Calculated properties

[HSE06 hybrid DFT] Cs3KH4 [Cmmm]: volume of the unit cell (16 atoms) = 486.2 Å³
[r2SCAN+rVV10] ClSTi [Pmmn]: volume of the unit cell (Z = 2) = 119.2 Å³
[PET-MAD-S 1.6 (machine-learned potential)] CdF₆PbRb₂ [P4/mmm]: volume of the unit cell = 196.7 Å³, number of formula units Z = 1
[HSE06 hybrid DFT] F₄H₂K₃Lu [C2/m]: volume of the unit cell (20 atoms) = 388.1 Å³, volume per atom = 19.40 Å³
[revTPSS] L12 Rh₃Ta: volume of the unit cell (4 atoms) = 56.96 Å³, volume per atom = 14.24 Å³
[GGA-PBEsol] HfMg₃Ni₄ [P4/mmm]: volume of the unit cell = 114.5 Å³, number of atoms in the cell = 8
[GGA-PBE] In3GaSb4 [P-43m]: volume of the unit cell = 282.0 Å³, number of formula units Z = 1
[PET-OMat-S (machine-learned potential)] Ta2MoO6 [C2/m]: volume of the unit cell (18 atoms) = 221.5 Å³
[r2SCAN meta-GGA] marcasite-type P₂Ru: volume of the unit cell = 87.48 Å³, number of atoms in the cell = 6, volume per atom = 14.58 Å³
[r2SCAN meta-GGA] CuSe₂Ta [P6₃mc]: volume of the unit cell = 149.0 Å³, number of atoms in the cell = 8
[GGA-PBEsol] Al₂CuNi [P2/m]: volume of the unit cell (Z = 1) = 50.65 Å³
[r2SCAN meta-GGA] GeTi₃ [P6̄2m]: volume of the unit cell (Z = 2) = 134.6 Å³
[CAM-B3LYP] AlInLa₂O₆ [R3̄]: volume of the unit cell (hexagonal axes, 30 atoms) = 374.1 Å³
[r2SCAN+rVV10] AlBe₆SiSr₄ [P6̄m2]: volume of the unit cell = 265.9 Å³, number of atoms in the cell = 12
[r2SCAN meta-GGA] AlAsP₂Sb₂ [P3̄m1]: volume of the unit cell = 125.0 Å³, number of atoms in the cell = 6, volume per atom = 20.84 Å³
[GGA-PBEsol] AlTiZn [P6₃/mmc]: volume of the unit cell = 90.50 Å³, number of atoms in the cell = 6, volume per atom = 15.08 Å³